{"formula": "La2Rh3PdSi4 (lanthanum rhodium palladium silicide)", "sg": "P-4m2", "xc": "r²SCAN", "DOS(E_F) [per eV per atom]": 0.72}
{"formula": "MnGa intermetallic", "sg": "C2/m", "xc": "r²SCAN", "DOS(E_F) [per eV per atom]": 0.37}
{"formula": "Ca2GeSi2", "sg": "C2/m", "xc": "r²SCAN", "DOS(E_F) [per eV per atom]": 0.25}
{"formula": "Pd5Au2Al intermetallic", "sg": "I4/mmm", "xc": "r²SCAN", "DOS(E_F) [per eV per atom]": 0.76}
{"formula": "ScNi7 intermetallic", "sg": "Fm-3m", "xc": "r²SCAN", "DOS(E_F) [per eV per atom]": 1.14}
{"formula": "GaSnBiTe (gallium tin bismuth telluride)", "sg": "R3m", "xc": "r²SCAN+rVV10", "DOS(E_F) [per eV per atom]": 0.042}
{"formula": "Sc4ZrAl", "sg": "Cmmm", "xc": "r²SCAN", "DOS(E_F) [per eV per atom]": 1.06}
{"formula": "ScTa4S8", "sg": "P63/mmc", "xc": "r²SCAN", "DOS(E_F) [per eV per atom]": 0.34}